crystal	space group	case	functional	remark	result
Ba3TaAs3O	Pnma	-	r²SCAN+rVV10 shifted to the HSE06 gap	-	n∞ 2.69; high-frequency dielectric constant 7.23; refractive index at 589 nm 3.53; birefringence in the long-wavelength limit 0.348; birefringence at 589 nm 0.939; direct-transition absorption onset at α = 1 × 10⁴ cm⁻¹ 1.84 eV
CoSb3	Im-3	(110) surface, no spin	r²SCAN+rVV10	may be polar	surface formation energy 1.2 J/m2